First-principles data

CoCuAs (P4/nmm) was studied in DFT (PBEsol), where its formation energy equals -0.1 eV atom⁻¹. Within r²SCAN+rVV10, Al30.7Ti5.4La2.7O61.1 glass (remark: a learned potential made the glass; this method failed its lab check; its conductivities tend to be low) is found to have a thermal conductivity at room temperature from Allen-Feldman theory of 1.32 W m⁻¹ K⁻¹ and a thermal diffusivity κ/(ρc) at room temperature of 0.539 mm²/s.